- monoclinic Cd1 Cu2 S1 Sn1 Te3 (Cm): r²SCAN+rVV10 unit cell volume (Z = 2) 436.8 Å³
- tetragonal tungsten diphosphide (I4/mmm): PBE+D3(BJ) unit cell volume 79.77 Å³, number of formula units Z 2, volume per atom 13.30 Å³
- tetragonal Pt2 Rh1 Sn1 (P4/mmm): MACE-MPA-0 (machine-learned potential) conventional cell volume 64.96 Å³, number of formula units Z 1
- tetragonal Hf1 O6 Sr2 Ti1 (P4/mmm): DFT-PBEsol volume of the conventional unit cell 128.1 Å³, number of atoms in the cell 10, volume per atom 12.81 Å³
- tetragonal In2 N7 Sc5 (I4/mmm): MACE-MPA-0 (machine-learned potential) unit cell volume (Z = 2) 334.3 Å³, volume per atom 11.94 Å³
- orthorhombic O1 S1 Y1 (Cmce): DFT (r2SCAN) cell volume 398.2 Å³, number of atoms in the cell 24
- trigonal Al4 C7 Hf4 Mg1 (P3̄m1): DFT (r2SCAN) cell volume V (16 atoms) 190.2 Å³, volume per atom 11.89 Å³
- monoclinic O12 Ru2 Sr6 Zn1 (C2/m): DFT-PBE volume of the conventional unit cell (Z = 2) 592.7 Å³
- tetragonal Al1 Cu1 P4 Sn2 (I4̄): hybrid DFT (HSE06) unit cell volume (Z = 2) 353.0 Å³
- cubic Pd1 Sn1 Te1 (F4̄3m): hybrid DFT (HSE06) cell volume 294.3 Å³, number of formula units Z 4
- tetragonal Ga1 Ir1 La2 Ni1 (P4/nmm): DFT (r2SCAN) unit cell volume 236.0 Å³, number of formula units Z 2
- Hf3VC3N (R3m): PET-MAD-S 1.6 (machine-learned potential) volume of the unit cell (hexagonal axes) 273.2 Å³, number of formula units Z 3